Crystal, Symmetry, Method, Remark, Result
antiperovskite Ca₃GeN, -, MS2, -, unit cell volume (Z = 1) 109.1 Å³
KTlCdSnS4, I222, PBEsol, -, cell volume 395.6 Å³; number of atoms in the cell 16
Sn2GePb, C2/m, r2SCAN, -, volume of the unit cell (16 atoms) 533.4 Å³; volume per atom 33.34 Å³
TiAuAl, P-6m2, LDA, -, unit cell volume (3 atoms) 47.31 Å³; volume per atom 15.77 Å³
ordered ZnTe₀.₅Se₀.₅, P3m1, Stillinger-Weber (force field), -, unit-cell volume 102.6 Å³; number of atoms in the cell 4
Ca₂FeO₆Ta, I4/m, PET-OMat-S (machine-learned potential), not the ground state, cell volume V (20 atoms) 234.4 Å³
PbZn2Te3, Imm2, PBEsol, -, volume of the unit cell 395.6 Å³; number of atoms in the cell 12
GeSi₉, I4̄, PBE, -, unit-cell volume 414.4 Å³; number of formula units Z 2
Cu₂W, I4/mmm, HSE06, -, unit cell volume 78.95 Å³; number of atoms in the cell 6
AlHfNiPd, P6₃mc, HSE06, -, conventional cell volume 124.6 Å³; number of formula units Z 2
YScCu2, P4/mmm, LDA, -, unit cell volume (Z = 1) 70.51 Å³; volume per atom 17.63 Å³
BeCaHP, P3m1, r2SCAN, -, conventional cell volume (Z = 1) 54.20 Å³